At the r²SCAN level, the rhombohedral Y6Sc7Te14(3-1-24) surface (R-3) shows a surface energy per unit area of 0.42 J/m^2.